Computed values

r²SCAN+rVV10 predicts that triclinic C17H19IrOS (space group P-1, No. 2) has a density of states effective mass for electrons of 12 m_0, an effective density of states at the conduction band edge at 300 K of 1e+21 per cm³, a ΔE to next CB of 0.04 eV, an effective mass of holes of 17 m_0, a hole density-of-states effective mass of 8.1 m_0 and a VB effective density of states at 300 K of 5.8e+20 per cm³.